With r2SCAN meta-GGA, we obtain for HfRu6Al5 in Immm a wavelength of the reflectance dip of 570 nm and a reflectance at the dip of 32 %.
With r2SCAN meta-GGA, we obtain for Y2Rh2In3 in C2/m a wavelength of the reflectance dip of 580 nm and a reflectance at the dip of 45 %.
Calculations on Ti2Ru4Ga3 in P-3m1 with r2SCAN meta-GGA yield a wavelength of the reflectance dip of 450 nm and a reflectance at the dip of 55 %.
With r2SCAN meta-GGA, we obtain for Ca2Sc2CBi2 in I4/mmm a wavelength of the reflectance dip of 430 nm and a reflectance at the dip of 37 %.